Compound & Symmetry & Theory & Remark & Result \\
\hline
VMg2Cl6 & #12 & r2SCAN+U+rVV10 & - & total spin moment 0.00 μB per formula unit \\
GaCoCr2 & #225 & RPBE & another spin order may be lower & total magnetic moment 5.97 μB per formula unit \\